Cs2LiRh2ZnAs2Se2 [P-4m2] was studied in r2SCAN meta-GGA, where its magnetic moment equals 0.00 μB/formula unit. Within r2SCAN+rVV10, OsAl3 [P42/mnm] is found to have a magnetic moment of 0.00 μB/formula unit.